We ran PBEsol on CdSb$_2$ (space group I4$_1$22) and found that its lowest optical phonon at the zone centre (negative if imaginary) is 31.22 cm⁻¹, its mean linear thermal expansion coefficient at 300 K is 6.903 10⁻⁶/K, its mean Grüneisen parameter at 300 K is 0.547, its heat capacity at constant pressure at 300 K is 73.44 J/(mol K) and its entropy at 298.15 K is 143.43 J/(mol K). When Sc$_{10}$As$_3$P$_3$ (space group P-62m) is calculated with r²SCAN, the energy above hull is 22 meV/atom, the cohesive energy is 4.96 eV/atom, the states at Fermi level is 0.67 per eV per atom, the unenhanced Sommerfeld coefficient is 25.1 mJ/(mol K²) and the density is 4.26 g/cm³. We ran r²SCAN+rVV10 on TiNbTe4 (space group C2/m) and found that its energy above hull is 27 meV/atom, its cohesive energy is 4.28 eV/atom, its states at Fermi level is 0.57 per eV per atom, its unenhanced Sommerfeld coefficient is 8.10 mJ/(mol K²), its density is 6.61 g/cm³ and its formation energy with spin-orbit coupling is -0.657 eV/atom. When Pt$_2$AgZn (space group P4/mmm) is calculated with r²SCAN, the energy above hull is 18 meV/atom, the cohesive energy is 4.26 eV/atom, the states at Fermi level is 0.30 per eV per atom, the unenhanced Sommerfeld coefficient is 2.88 mJ/(mol K²), the density is 15.43 g/cm³ and the formation energy with spin-orbit coupling is -0.308 eV/atom. When IrPd$_2$ (space group Pnma) is calculated with PBEsol+DMFT, the electronic heat capacity coefficient γ is 10.308 mJ/(mol K²). When BaRuAs (space group P4/nmm) is calculated with PBEsol+DMFT, the electronic heat capacity coefficient γ is 5.550 mJ/(mol K²). When LaGaAl (space group P-6m2) is calculated with r²SCAN, the energy above hull is 0.0 meV/atom, the cohesive energy is 4.15 eV/atom, the states at Fermi level is 0.50 per eV per atom, the unenhanced Sommerfeld coefficient is 3.57 mJ/(mol K²) and the density is 5.28 g/cm³. We ran r²SCAN on ThCu$_2$Sn$_2$ (space group P4/nmm) and found that its energy above hull is 12 meV/atom, its cohesive energy is 4.42 eV/atom, its states at Fermi level is 0.22 per eV per atom, its unenhanced Sommerfeld coefficient is 2.60 mJ/(mol K²), its density is 9.54 g/cm³ and its formation energy with spin-orbit coupling is -0.368 eV/atom. We ran r²SCAN on YScMgIn (space group F-43m) and found that its energy above hull is 33 meV/atom, its cohesive energy is 3.44 eV/atom, its states at Fermi level is 0.67 per eV per atom, its unenhanced Sommerfeld coefficient is 6.28 mJ/(mol K²) and its density is 4.63 g/cm³. We ran r²SCAN on AlB$_2$N$_3$ (space group Imm2) and found that its lowest optical phonon at the zone centre (negative if imaginary) is 367.7 cm⁻¹, its mean linear thermal expansion coefficient at 300 K is 2.557 10⁻⁶/K, its mean Grüneisen parameter at 300 K is 0.930, its heat capacity at constant pressure at 300 K is 66.66 J/(mol K) and its entropy at 298.15 K is 35.058 J/(mol K). We ran PBEsol+DMFT on Mn4NbPtC2 (space group Immm) and found that its electronic heat capacity coefficient γ is 33.800 mJ/(mol K²). We ran r²SCAN+rVV10 on Cs$_3$U$_2$NpSe$_9$ (space group P-3m1) and found that its energy above hull is 29 meV/atom, its cohesive energy is 4.36 eV/atom, its states at Fermi level is 0.33 per eV per atom, its unenhanced Sommerfeld coefficient is 11.7 mJ/(mol K²) and its density is 6.15 g/cm³. When Ta4Mo (space group R-3m) is calculated with PBEsol+DMFT, the electronic heat capacity coefficient γ is 14.415 mJ/(mol K²). When Li$_6$H$_5$F (space group C2/m) is calculated with PET-OMAD-S (machine-learned potential) (remark: doubtful), the mean linear thermal expansion coefficient at 300 K is 27.07 10⁻⁶/K, the mean Grüneisen parameter at 300 K is 1.177, the heat capacity at constant pressure at 300 K is 181.9 J/(mol K) and the entropy at 298.15 K is 128.3 J/(mol K). We ran r²SCAN on Ni$_3$Sn (Sn → Sb substitution at 3 of 6 Sn sites) and found that its volume change on forming from the elements is -18.0 %, its heat of formation is -0.125 eV/atom and its energy above competing phases is 0.021 eV/atom. When Zn$_3$Sc$_2$N$_4$ (space group P6$_3$/mmc) is calculated with PET-MAD, harmonic, at constant volume, on a structure that the potential relaxed and DFT didn't, the harmonic heat capacity at 298 K by a learned potential is 178.2 J/(mol K). When InZr$_4$Se$_8$ (space group R-3m) is calculated with r²SCAN+rVV10, the energy above hull is 21 meV/atom, the cohesive energy is 5.13 eV/atom, the states at Fermi level is 0.32 per eV per atom, the unenhanced Sommerfeld coefficient is 9.9 mJ/(mol K²) and the density is 5.15 g/cm³. When V$_3$MoAl (space group P-1) is calculated with r²SCAN, the energy above hull is 100 meV/atom, the cohesive energy is 4.79 eV/atom, the states at Fermi level is 0.78 per eV per atom, the unenhanced Sommerfeld coefficient is 9.25 mJ/(mol K²) and the density is 6.50 g/cm³. We ran r²SCAN on Na$_2$Ag$_3$Zn (space group R-3m) and found that its energy above hull is 0.0 meV/atom, its cohesive energy is 2.12 eV/atom, its states at Fermi level is 0.27 per eV per atom, its unenhanced Sommerfeld coefficient is 3.78 mJ/(mol K²) and its density is 6.05 g/cm³. When CeZnSiH (space group P3m1) is calculated with r²SCAN, the energy above hull is 0.0 meV/atom, the cohesive energy is 3.76 eV/atom, the states at Fermi level is 0.05 per eV per atom, the unenhanced Sommerfeld coefficient is 0.44 mJ/(mol K²) and the density is 5.90 g/cm³. We ran r²SCAN on LaPd$_5$Ga$_7$ (space group Imm2) and found that its energy above hull is 109 meV/atom, its cohesive energy is 4.02 eV/atom, its states at Fermi level is 0.37 per eV per atom, its unenhanced Sommerfeld coefficient is 11.4 mJ/(mol K²) and its density is 8.83 g/cm³. We ran PBEsol+DMFT on BaSrRu$_2$O$_6$ (space group P6$_3$/mmc) and found that its electronic heat capacity coefficient γ is 37.70 mJ/(mol K²). When SrLa$_2$Se$_3$ (space group Immm) is calculated with r²SCAN+rVV10, the energy above hull is 38 meV/atom, the cohesive energy is 5.36 eV/atom, the states at Fermi level is 0.44 per eV per atom, the unenhanced Sommerfeld coefficient is 6.24 mJ/(mol K²) and the density is 5.82 g/cm³. When Li$_5$Zn$_2$Ni$_3$In$_5$O$_{15}$ (space group Cm) is calculated with harmonic phonons (r²SCAN, with PBEsol+U's Born charges), the vibrational entropy at 298 K by r2SCAN is 615 J/(mol K), the harmonic heat capacity at 298 K by r2SCAN is 606 J/(mol K), the highest phonon at Γ without the LO shift by r2SCAN is 629 cm⁻¹, the most imaginary phonon (negative, or 0 if there is none) by r2SCAN is 0 cm⁻¹, the lowest optical phonon at Γ (negative if imaginary) by r2SCAN is 55 cm⁻¹ and the mean phonon frequency by r2SCAN is 316 cm⁻¹. When La$_3$Ru$_4$Ga$_4$ (space group I-43m) is calculated with r²SCAN, the energy above hull is 29 meV/atom, the cohesive energy is 4.93 eV/atom, the states at Fermi level is 0.70 per eV per atom, the unenhanced Sommerfeld coefficient is 18.3 mJ/(mol K²) and the density is 8.01 g/cm³. We ran PBEsol+DMFT on the (110) facet of Co$_5$CuGa$_4$ (space group P4/mmm) (4.0 Å film) and found that its electronic heat capacity coefficient γ is 162.9 mJ/(mol K²). We ran PBEsol+DMFT on the (100) facet of LaPdNiSb$_2$ (space group P4/nmm) (4.6 Å film) and found that its electronic heat capacity coefficient γ is 5.705 mJ/(mol K²). When NbPt$_{12}$Zn$_3$ (space group P4/mmm) is calculated with r²SCAN, the energy above hull is 2 meV/atom, the cohesive energy is 5.42 eV/atom, the states at Fermi level is 0.70 per eV per atom, the unenhanced Sommerfeld coefficient is 26.4 mJ/(mol K²), the density is 18.21 g/cm³ and the formation energy with spin-orbit coupling is -0.460 eV/atom. When Ba$_6$PtAu$_2$In (space group R3) is calculated with r²SCAN, the energy above hull is 74 meV/atom, the cohesive energy is 3.30 eV/atom, the states at Fermi level is 0.73 per eV per atom, the unenhanced Sommerfeld coefficient is 17.2 mJ/(mol K²), the density is 5.63 g/cm³ and the formation energy with spin-orbit coupling is -0.571 eV/atom. When BaIrRhB$_2$ (space group I-4m2) is calculated with PBEsol+DMFT, the electronic heat capacity coefficient γ is 3.035 mJ/(mol K²). When tetragonal SrCuO$_2$ is calculated with PBEsol+DMFT, the electronic heat capacity coefficient γ is 2.848 mJ/(mol K²). When non-crystalline Zr-Ni (38 at.% Ni, balance Zr) is calculated with r²SCAN (remark: a learned potential made the glass), the states at Fermi level is 0.93 per eV per atom and the bare Sommerfeld coefficient is 2.6 ×10⁻⁴ k_B/K per atom.